DFT results

monoclinic InAlSe2 (C2/c)
functional: PET-OMAD-S (machine-learned potential)
unit cell volume: 401.0 Å³
number of atoms in the cell: 16